First-principles data

HSE06 predicts that tetragonal La12In3Al in P4/mmm has a density of states N(E) averaged over approximately EF ± 0.4 eV of 1.008 states/eV per atom.